[r²SCAN] ScFeZn4 in F-43m: g(E_F) = 0.42 per eV per atom